Computed values

Task: estimate the r2SCAN+rVV10 result for Sr₂IrC (space group Immm, No. 71).
Answer: K_0 40 GPa

Task: estimate the r2SCAN+rVV10 result for amorphous C36H21Si43 (density 2.448 g/cm³) (remark: a learned potential made the glass).
Answer: optical dielectric constant 6.88 and zero-frequency dielectric constant 11.3

Task: estimate the r²SCAN result for RhZn3 (space group I4/mmm).
Answer: K_0 151 GPa

Q: What does r²SCAN give for Pd₆SnTe (space group P4/mmm, No. 123)?
A: The Drude plasma energy ħΩ_p is 3.75 eV, the root mean square (RMS) electron velocity on the Fermi surface is 3.76 ×10⁵ m/s, the resistivity–mean free path product (ρλ) is 14.4 ×10⁻¹⁶ Ω m², the min. plasma freq. is 3.25 eV, the largest principal value of ω_p is 3.98 eV and the ρ × λ (best axis) is 12.6 ×10⁻¹⁶ Ω m².